First-principles data

We ran rev-vdW-DF2 on monoclinic ordered W₀.₅Mo₀.₅Se₁.₇₅Te₀.₂₅ (space group Pm) and found that its cell volume (12 atoms) is 254.9 Å³ and its volume per atom is 21.24 Å³. We ran r2SCAN+rVV10 on PtTe2 (space group R-3m) and found that its unit cell volume (hexagonal axes, 9 atoms) is 244.2 Å³. We ran r2SCAN+rVV10 on rhombohedral Sr₂CoH₆I (space group R3m) and found that its unit-cell volume (hexagonal axes) is 460.2 Å³, its number of formula units Z is 3 and its volume per atom is 15.34 Å³. We ran PBE+D3(BJ) on trigonal CuSbPCl (space group P3m1) and found that its unit cell volume (4 atoms) is 81.63 Å³ and its volume per atom is 20.41 Å³. We ran GFN1-xTB (tight binding) on wurtzite Si₀.₅Ge₀.₅ and found that its unit cell volume is 92.63 Å³ and its number of atoms in the cell is 4. We ran DFT-r2SCAN on orthorhombic GaAl₅Sb₆ (space group C222) and found that its volume of the conventional unit cell (24 atoms) is 704.9 Å³. When Rb3LiCd2F9 (space group P-3m1) is calculated with DFT-r2SCAN, the volume of the conventional unit cell is 232.9 Å³ and the number of formula units Z is 1. When monoclinic PbHgS₂ (space group C2/m) is calculated with DFT-r2SCAN, the volume of the unit cell (Z = 4) is 380.9 Å³.